We ran r2SCAN+rVV10 on C2H7N7O3 in #43 and found that its nitrogen 2p occupation number per atom is 3.1 and its centroid of the occupied N 2p PDOS (E_VBM = 0) is -5.37 eV.
We ran r2SCAN+rVV10 on La5YO6Te3 in Imm2 and found that its computed VBM–CBM gap is 2.20 eV.